Formula; Space group; Method; Magnetic moment per atom [μ_B/atom]
Mn₃VP₆O₂₄; R3; r2SCAN+U; 0.06